DFT results

Q: What does PET-OMat-S (machine-learned potential) give for K2RbTlI4 (space group P2/m)?
A: The volume of the conventional unit cell (8 atoms) is 380.9 Å³ and the volume per atom is 47.61 Å³.

Q: What does r²SCAN give for V2WRu (space group Fm-3m)?
A: The unit-cell volume (16 atoms) is 221.6 Å³.

Task: estimate the PBEsol result for B1 gallium monoarsenide.
Answer: cell volume V (Z = 4) 150.3 Å³

Task: estimate the PBEsol result for Ti3SeS (space group #63).
Answer: cell volume 344.3 Å³ and number of formula units Z 4